CuAgMgSiSe2Te2 (space group C2, monoclinic) was studied in PET-OMat-S (machine-learned potential) (remark: without LO-TO splitting), where its highest-frequency Γ mode without LO–TO splitting equals 359 cm^-1.

C18H8N4O2 (space group C2/m, monoclinic) was studied in r2SCAN, where its hole effective mass (harmonic mean over directions) equals 1.925 m₀.

Within r2SCAN, CsInO2 (space group I-42d) is found to have a mh* (ab plane) of 5.9 m₀ and a hole effective mass along c of 2.5 m₀.

Be5MgS4Te2 (space group P3m1, trigonal) was studied in HSE06, where its calculated lowest direct band-gap energy E_dir equals 2.472 eV and its hole effective mass (harmonic mean over directions) equals 0.347 m₀.

BaNiGa2 (space group Cmcm, orthorhombic) (strained +1.12% in shear between [001] and [010]) was studied in PBEsol, where its calculated band gap Eg equals 0.00 eV.

HfAs (space group P6_3/mmc, hexagonal) was studied in r2SCAN+rVV10, where its heat of formation equals -1.15 eV per atom.

Conduction electrons in Sr3Te4O11 (space group P-1, triclinic) was studied in r2SCAN+SOC, where its thermopower S with 1e+18 carriers/cm³ at 300 K equals -615 μV K⁻¹, its thermopower S with 1e+19 carriers/cm³ at 300 K equals -417 μV K⁻¹, its thermopower S with 1e+20 carriers/cm³ at 300 K equals -222 μV K⁻¹ and its thermopower S with 1e+21 carriers/cm³ at 300 K equals -45 μV K⁻¹.

Within r2SCAN+U, MnAlCrO4 spinel (space group Imma, orthorhombic) is found to have a shear modulus G of 80.1 GPa, a Young's modulus of elasticity of 211 GPa, a Poisson's ratio of 0.32, a calculated density of 4.56 g/cm^3, an incompressibility K of 192 GPa and a universal anisotropy index (5G_V/GR + KV/KR − 6) of 0.66.

SrBi3 (space group Pm-3m, cubic) was studied in r2SCAN+rVV10, where its root-mean-square displacement of Sr along one axis at 298 K equals 0.137 Å and its root-mean-square displacement of Bi along one axis at 298 K equals 0.148 Å.

Te2O5(100)/rhombohedral Al2O3(01-12), coincidence cell 4 was studied in r2SCAN+rVV10 with HSE06 band edges, where its VBO (Te2O5 relative to Al2O3) equals 0.488 eV and its CBO (Te2O5 relative to Al2O3) equals -4.37 eV.

Within r2SCAN, SrCa2Zn3 (space group P4/mmm) is found to have an electric field gradient Vzz at Sr of -2.17 ×10²¹ V/m², a η of the EFG at Sr of 0.00, a magnitude of CQ(Sr) of 16.0 MHz, a highest NQR transition frequency for Sr of 2.66 MHz, an electric field gradient Vzz at Ca of 0.60 ×10²¹ V/m² and a η of the EFG at Ca of 0.00.

Within r2SCAN+D3(BJ), NiTe (nickel(II) telluride) (space group R-3m, rhombohedral) (+2% uniaxial deformation along [1-100], cell otherwise fixed) is found to have a lowest optical phonon frequency at Γ (imaginary shown as negative) of 78.22 cm^-1.

Ag2CuVTe4 (space group P-42m) was studied in r2SCAN+rVV10, where its mh* (ab plane) equals 0.40 m₀ and its hole effective mass along c equals 3.3 m₀.

Within r2SCAN+U, K4U3NpO12 (space group Im-3m) is found to have a nearest-neighbour bond length d(Np–O) of 2.15 Å, a nearest-neighbour bond length d(U–O) of 2.15 Å and a nearest-neighbour bond length d(K–O) of 3.04 Å.

cuprite cuprous oxide (strained +1.5% in shear between [110] and [001]) was studied in SOGGA, where its lowest optical phonon frequency at Γ (imaginary shown as negative) equals 63.57 cm^-1.

Sc2FeB6 (space group Pbam, orthorhombic) was studied in r2SCAN, where its N(EF) equals 0.17 per eV per atom.

Within r2SCAN, MnPt6Cu (space group Fm-3m, cubic) is found to have a Mn 3d projected DOS at the Fermi level (states/eV per Mn atom) of 0.28, a Pt 5d projected DOS at the Fermi level (states/eV per Pt atom) of 0.85 and a Cu 3d projected DOS at the Fermi level (states/eV per Cu atom) of 0.30.

AlB2-type CaGa2 (space group P6/mmm, hexagonal) was studied in r2SCAN, where its magnetic moment equals 0.00 Bohr magnetons per atom.

Within r2SCAN, PdPt4Zn (space group P-1, triclinic) is found to have a bulk resistivity times mean free path along the axis where the product is largest of 13.4 ×10⁻¹⁶ Ω m².

Within r2SCAN, Co2AlGe (space group Fm-3m, cubic) is found to have a saturation magnetic polarisation Js of 0.34 T and a spin polarization P at the Fermi energy of 43 %.

Within PBEsol, Ga3AlN3Sb (space group P3m1) (remark: without LO-TO splitting) is found to have a highest-frequency Γ mode without LO–TO splitting of 712 cm^-1.

Within r2SCAN+SOC, CaMnCl6 (space group C2) is found to have a spin magnetization of 0.17 T.

Within r2SCAN, La4Al3Sn (space group Pmm2, orthorhombic) is found to have an average volume per atom of 30.6 Å³/atom.

Within r2SCAN+U, Cs3Zn2CoF9 (space group R-3m, rhombohedral) is found to have a VB1–VB2 splitting in the spin channel of the VBM of 0.00 eV and an energy offset to the valence-band maximum of the other spin channel of 0.76 eV.

Within r2SCAN, CaZn2Ga6 (space group P4/mmm) is found to have a mean Bader charge on calcium atoms of 1.39 e, a mean Bader charge on zinc atoms of -0.43 e and a mean Bader charge on gallium atoms of -0.09 e.

Within r2SCAN, Ti6MoIr5 (space group Cmmm, orthorhombic) is found to have an Im ε_inter at ħω = 0.5 eV of 46, an Im ε_inter at ħω = 0.75 eV of 32, an Im ε_inter at ħω = 1 eV of 26, an Im ε_inter at ħω = 1.25 eV of 23, an Im ε_inter at ħω = 1.5 eV of 24 and an Im ε_inter at ħω = 2 eV of 33.

K2BeO2 (space group P21/c) was studied in r2SCAN, where its electric field gradient Vzz at Be equals 1.23 ×10²¹ V/m², its η of the EFG at Be equals 0.52, its magnitude of CQ(Be) equals 1.57 MHz and its highest NQR transition frequency for Be equals 0.818 MHz.

Within PBEsol, NbHf3C4 (space group Pmmm) is found to have a lowest optical phonon frequency at Γ (imaginary shown as negative) of 135.3 cm^-1, an electron-phonon coupling constant λ of 0.409 and a mean free path of electrons at 300 K of 8.803 nm.

the amorphous Al2O3/crystalline Lu3Hf interface, with 2 interfacial O atoms per nm² was studied in r2SCAN with HSE06 band edges (remark: a learned potential made the glass; doubtful), where its p-type barrier height equals 4.894 eV.

Within r2SCAN+rVV10 shifted to the HSE06 gap, CuP2Se (space group Pbca, orthorhombic) is found to have a calculated optical absorption onset relative to Eg of 0.22 eV, a lowest photon energy with direct absorption coefficient α_dir ≥ 10 μm⁻¹ of 2.05 eV, an α at 589 nm (direct transitions only) of 14 per μm and a theoretical maximum power conversion efficiency of a 0.5 μm thick solar cell from direct absorption of 25.8 %.

FeSi-type OsSi (space group P213) was studied in r2SCAN, where its calculated density equals 13.46 g/cm^3, its energy relative to competing phases equals -2 meV/atom and its atomization energy per atom equals 6.73 eV per atom. Experiment gives it a density of 13.704 g/cm³ (X-ray).

Within r2SCAN, Mg8Pt2Sn (space group C2/m, monoclinic) is found to have a C46 of 0.0 GPa.